According to r²SCAN, Reuss's bound at 300 K, warwickite MgGaO4B has a B_R (300 K, r2SCAN) of 152.6 GPa.
According to r²SCAN with spin–orbit coupling, electrons as charge carriers in indium tellurate (space group P321, trigonal) has a (S²σ/τ)_max at T = 300 K of 2.0 ×10¹⁰ W/(m K² s), a (S²σ/τ)_max at T = 600 K of 5.6 ×10¹⁰ W/(m K² s) and a (S²σ/τ)_max at T = 900 K of 10 ×10¹⁰ W/(m K² s).
According to r²SCAN+rVV10, GdRbTe4 (space group P4/nbm, tetragonal) (evaluated at temperature T = 300 K) has a median heat-carrier speed in the least thermally conductive direction of 0.90 km/s and a median heat-carrier lifetime in the least thermally conductive direction of 14 ps.
At the r²SCAN level, InAg2Mg3 (space group P4/mmm, tetragonal) shows a bulk modulus of 59 GPa.